At the HSE06 level, Zr2FePdBi2 in I-42d, No. 122 shows a calculated band gap of 1.04 eV.